DFT results

crystal & symmetry & case & theory & one-shot GW gap E$_g$ to which the spectrum is adjusted [eV] & theoretical G₀W₀ gap [eV] & observed \\
\hline
LiLuMg12Se13S & P3m1 & gap: G0W0, wavelength: 589, thickness: 500 & G₀W₀@r²SCAN & 1.59 & 1.59 & - \\
defect chalcopyrite zinc aluminum selenide & - & - & G₀W₀@r²SCAN & 3.98 & 3.98 & band gap = 3.5 eV (single crystal, 298 K) \\